{"compound": "KLuSe₂", "space_group": "P3̄m1", "method": "CAM-B3LYP", "unit-cell volume (4 atoms) [Å³]": 115.3}
{"compound": "F₆MgSr₂", "space_group": "I4/mmm", "method": "r2SCAN+rVV10", "unit-cell volume (Z = 2) [Å³]": 234.7}
{"compound": "InGa5As6", "space_group": "Cm", "method": "MACE-MPA-0 (machine-learned potential)", "unit-cell volume (24 atoms) [Å³]": 592.0, "volume per atom [Å³]": 24.67}
{"compound": "Br₆CaMgTl₂", "space_group": "R3̄", "method": "DFT-LDA", "unit-cell volume (hexagonal axes) [Å³]": 881.6, "number of atoms in the cell": 30, "volume per atom [Å³]": 29.39}